Calculated properties

Crystal  Symmetry  Theory  Remark  Result
Nb₄O₁₁  C2, #5  r²SCAN  -  unit cell volume 351.0 Å³; number of formula units Z 2
PbCl2-type calcium fluoride  -  GGA-PBEsol  -  unit cell volume (Z = 4) 146.6 Å³
Al₃BNP₃  Cm, #8  GGA-PBEsol  -  unit cell volume (Z = 2) 248.7 Å³
rock-salt GaN  Fm-3m  GFN1-xTB (tight binding)  -  unit cell volume 87.80 Å³; number of formula units Z 4
ScGa4N5  I-4m2  vdW-DF-cx  -  unit cell volume (20 atoms) 244.3 Å³; volume per atom 12.21 Å³
HgCuAgGeSe₄  I4̄, #82  GGA-PBEsol  -  unit cell volume 387.4 Å³; number of atoms in the cell 16
Y₃Ga₂ScN₆  C2/m, #12  GGA-PBEsol  -  unit cell volume 292.8 Å³; number of atoms in the cell 24
AuAgLa₄Mg₆  Fmm2, #42  SevenNet-l3i5 (machine-learned potential)  doubtful: it relaxed to a cell whose proportions differ from the given one's by over 8%  unit cell volume 1329 Å³; number of formula units Z 4; volume per atom 27.68 Å³
Zn₅S₃Se₂  R3m, #160  GGA-PBEsol  -  unit cell volume (hexagonal axes) 613.0 Å³; number of formula units Z 3
manganese tetraboride  Pnnm, #58  GGA-PBEsol  -  unit cell volume (10 atoms) 71.05 Å³
SnCaAs  P4/nmm, #129  r2SCAN+rVV10  -  unit cell volume 160.3 Å³; number of formula units Z 2
Nb₂Cr₂MgS₈  Imm2, #44  r²SCAN  -  unit cell volume 511.4 Å³; number of atoms in the cell 26; volume per atom 19.67 Å³
Ag₃Zn₂Sr  P6/mmm, #191  GGA-PBEsol  -  unit cell volume (6 atoms) 118.2 Å³
Mg2H2O3  P-3m1  vdW-DF-cx  -  unit cell volume 60.68 Å³; number of atoms in the cell 7; volume per atom 8.668 Å³
BeZnMgS₃  P2₁, #4  r2SCAN+rVV10  -  unit cell volume (Z = 2) 221.5 Å³; volume per atom 18.46 Å³
Rb2YBiS4  P2/m  r2SCAN+rVV10  -  unit cell volume 221.4 Å³; number of formula units Z 1